Simulation summary

## LaSbTe in Pnma
r2SCAN+rVV10 results
net magnetic moment: 0.00 μB/atom

## cubic PbSe(110)/cubic Bi$_4$Si$_3$O$_{12}$(110) interface
r2SCAN+rVV10 results
work of separation: 0.55 J/m²
shortest distance across: 2.39 Å
interface dipole: 0.06 eV

## NaGeB$_3$ in R-3m
PBEsol's bands and phonons, by Fröhlich's formula results
Fröhlich coupling α of the more strongly coupled carrier: 0.80

## Zr$_2$SnN in R-3m
r²SCAN results
reflectance (450 nm): 49 %
reflectance (550 nm): 50 %
reflectance (633 nm): 52 %
reflectance (650 nm): 55 %